crystal & space group & theory & width of hyperbolic range [eV] & mean interband ε2 from 800 to 2500 nm \\
\hline
tetragonal Hf1 Rh2 Y1 & P4/mmm, no. 123 & DFT-r2SCAN & 0.00 & 23 \\